Computed values

PET-OMat-S (machine-learned potential) gives HfScNi2Al10 [I4/mmm] a unit cell volume (Z = 2) of 455.0 Å³.
DFT (r2SCAN) predicts that NpPSe [P4/nmm] has a unit cell volume of 130.9 Å³ and a number of formula units Z of 2.
DFT-PBE predicts that NiZnInP [P3m1] has a unit cell volume (4 atoms) of 70.27 Å³.
r²SCAN+D3(BJ) gives face-centered cubic Ar (remark: doubtful: two programs disagree under rVV10) a unit cell volume (4 atoms) of 148.6 Å³ and a volume per atom of 37.15 Å³.
hybrid DFT (HSE06) predicts that La₂NiCoO₆ [P2₁/c] has a unit cell volume (20 atoms) of 227.6 Å³ and a volume per atom of 11.38 Å³.
DFT (LDA) gives MgCd4S5 [R3m] a unit cell volume (hexagonal axes) of 715.7 Å³ and a number of atoms in the cell of 30.
DFT (r2SCAN) gives Y11Mg9Co4 [Cmmm] a unit cell volume (Z = 2) of 1191 Å³.
DFT-PBE predicts that NbWTi₂O₈ [Imm2] has a unit cell volume (Z = 2) of 270.8 Å³.
r²SCAN+D3 predicts that Cr3Si-type Nb₃Al has a unit cell volume (8 atoms) of 137.0 Å³.
r²SCAN+rVV10 predicts that SrZrV2O8 [C2/m] has a unit cell volume of 361.7 Å³, a number of formula units Z of 2 and a volume per atom of 15.07 Å³.
DFT-PBEsol gives Hg2SeTe [P-4m2] a unit cell volume (4 atoms) of 127.0 Å³ and a volume per atom of 31.74 Å³.
r²SCAN+rVV10 gives C10H14ClNO3 [P21] a unit cell volume (58 atoms) of 539.4 Å³.
hybrid DFT (HSE06) predicts that Hg₄Se₂STe [Pm] has a unit cell volume (8 atoms) of 239.9 Å³ and a volume per atom of 29.99 Å³.
MACE-MPA-0 (machine-learned potential) gives TaBiV₂O₁₀ [Pm] a unit cell volume of 201.1 Å³ and a number of atoms in the cell of 14.
PET-OMat-S (machine-learned potential) predicts that D019 MoCo₃ has a unit cell volume (8 atoms) of 91.48 Å³ and a volume per atom of 11.44 Å³.
PET-OMat-S (machine-learned potential) predicts that Al₆PSb₅ [Pmmm] has a unit cell volume of 255.8 Å³ and a number of formula units Z of 1.
DFT (r2SCAN) predicts that HfTa₃O₈ [C2/m] has a unit cell volume (24 atoms) of 287.2 Å³.
DFT-PBE predicts that Rb₂MnS₂ [Ibam] (remark: not the ground state) has a unit cell volume of 610.2 Å³ and a number of formula units Z of 4.
LAK gives InBPSb [P3m1] a unit cell volume (Z = 1) of 91.26 Å³.
SevenNet-0 (machine-learned potential) predicts that ScGaAu₂O₆ [P2/m] has a unit cell volume of 126.4 Å³ and a number of atoms in the cell of 10.
MACE-MPA-0+D3(BJ) (machine-learned potential) predicts that SrGa₄Se₇ [C2/c] has a unit cell volume (48 atoms) of 1325 Å³.
DFT (r2SCAN) predicts that Lu2Mg3Co2 [Cmmm] has a unit cell volume of 295.0 Å³, a number of atoms in the cell of 14 and a volume per atom of 21.07 Å³.
DFT-PBEsol predicts that HfZrW₂V₄Ge₄ [I4mm] has a unit cell volume of 363.0 Å³ and a number of atoms in the cell of 24.
DFT (r2SCAN) predicts that Ba3HgN2O [P4/mmm] has a unit cell volume (7 atoms) of 161.8 Å³.